First-principles data

Task: estimate the HSE06 result for Bi2Sn2O7 in Cc.
Answer: computed band gap 3.75 eV
Measurements on Bi2Sn2O7 (phase not stated) find an optical gap of 2.75 eV (Tauc plot, hydrothermal powder, UV-vis diffuse reflectance).

Q: What does HSE06 give for Al3BN2P2 in P-4m2 (at 4 GPa)?
A: The computed band gap is 1.06 eV.

Q: What does LDA give for fluorite-type CoSi2 in Fm-3m (+2% biaxial strain in the (111) plane, other dimensions held)?
A: The computed band gap is 0.00 eV.

Task: estimate the HSE06 result for CsBa₂PuO₆ in P2₁/c.
Answer: computed band gap 3.23 eV

Task: estimate the LAK result for rock-salt YN in Fm3̄m.
Answer: computed band gap 0.82 eV
Experimentally, it has a band gap of 1.5 eV.

Task: estimate the HSE06 result for AgGeSiP₃ in P1 (remark: doubtful).
Answer: computed band gap 0.41 eV

Q: What does GW (G₀W₀@r²SCAN) give for ordered Hf₀.₅Ti₀.₅O₂ in P1̄?
A: The computed band gap is 5.20 eV.
In experiments on Hf0.5Ti0.5O2 (orthorhombic, Pbcn), the optical gap is 3.42 eV (film, annealed, indirect allowed transition, XPS Hf:Ti 0.38:0.62, optical absorption).

Task: estimate the r²SCAN result for FeCoB₈ in Pmn2₁.
Answer: computed band gap 0.00 eV

Q: What does r²SCAN give for La₂NiCuGe₂ in P6̄m2?
A: The computed band gap is 0.00 eV.

Q: What does r²SCAN+rVV10 give for Mg6GeO8 in Fm-3m (+1.6% biaxial strain in the (001) plane, other dimensions held)?
A: The computed band gap is 4.90 eV.

Task: estimate the HSE06 result for TaVC₂ in Pmmn.
Answer: computed band gap 0.00 eV

Task: estimate the HSE06 result for TlCu3Co4O12 in Im-3.
Answer: computed band gap 1.95 eV